formula; space group; theory; unit cell volume [Å³]; number of formula units Z
SmRu2CP; Cmcm, no. 63; DFT (r2SCAN); 298.0; 4
Li4WO4; I4/m, no. 87; CHGNet 0.3.0 (machine-learned potential); 198.3; 2